Simulation summary

[DFT-PBEsol] sodium lithium magnesium telluride (NaLiMgTe2) in P3m1, trigonal: cell volume V (Z = 1) = 137.4 Å³